r2SCAN meta-GGA gives SnScN (space group P-6m2, No. 187) a unit cell volume of 105.0 Å³ and a number of formula units Z of 2.

ADP (force field) predicts that α-Zr (space group P63/mmc) has a unit cell volume of 46.30 Å³ and a number of atoms in the cell of 2.

PET-MAD-S 1.6 (machine-learned potential) gives V7Ta3Si6 (space group P-62m, No. 189) a unit cell volume (16 atoms) of 220.6 Å³.

OFR2 gives Ir2Si3 (space group P-3m1, No. 164) a unit cell volume (5 atoms) of 72.50 Å³.

DFT-LDA predicts that Zr4Si2CN (space group P-3m1, No. 164) has a unit cell volume (Z = 1) of 121.9 Å³ and a volume per atom of 15.24 Å³.

r2SCAN+rVV10 gives Sb8Se3S9 (space group P-1) a unit cell volume of 1015 Å³ and a number of atoms in the cell of 40.

DFT (PBEsol) gives TaHf3O (space group Pm-3m, No. 221) a unit cell volume (Z = 1) of 85.24 Å³.

MS-B86bl gives GaBaCsCl6 (space group P312, No. 149) a unit cell volume of 363.4 Å³ and a number of atoms in the cell of 9.

OFR2 gives PtSrSb2 (space group Cmmm, No. 65) a unit cell volume of 214.1 Å³, a number of atoms in the cell of 8 and a volume per atom of 26.76 Å³.

r2SCAN meta-GGA predicts that Co4RhRuSc2C2 (space group I4/mmm, No. 139) has a unit cell volume (20 atoms) of 241.1 Å³ and a volume per atom of 12.05 Å³.

r2SCAN meta-GGA gives B2 RuGa (space group Pm-3m) a unit cell volume (Z = 1) of 26.94 Å³ and a volume per atom of 13.47 Å³.

DFT (PBEsol) gives BiSn2SbS5 (space group Cm, No. 8) a unit cell volume (18 atoms) of 455.1 Å³.

vdW-DF2 gives Mg2Si (space group Fm-3m) a unit cell volume of 262.0 Å³ and a number of formula units Z of 4.

r2SCAN meta-GGA gives RuNi3Zn2Ca4 (space group Cm, No. 8) a unit cell volume (Z = 2) of 384.6 Å³.

PET-OMAD-S+D3(BJ) (machine-learned potential) gives spinel Sn3N4 (space group Fd-3m, No. 227) a unit cell volume (Z = 8) of 724.7 Å³.

DFT (PBE) gives LaCuOS (space group P4/nmm) a unit cell volume (Z = 2) of 136.7 Å³ and a volume per atom of 17.09 Å³.